Calculations on the 99Ru Mössbauer spectrum of CoRuZnGa (I-4m2) with DFT-r2SCAN yield a chemical isomer shift of Ru relative to ruthenium metal of -0.50 mm/s, a Ru quadrupole coupling constant of 0.10 mm/s, a principal component of the electric field gradient at the ruthenium site of 1.28 ×10²¹ V/m² and an EFG asymmetry parameter η at the Ru site of 0.00.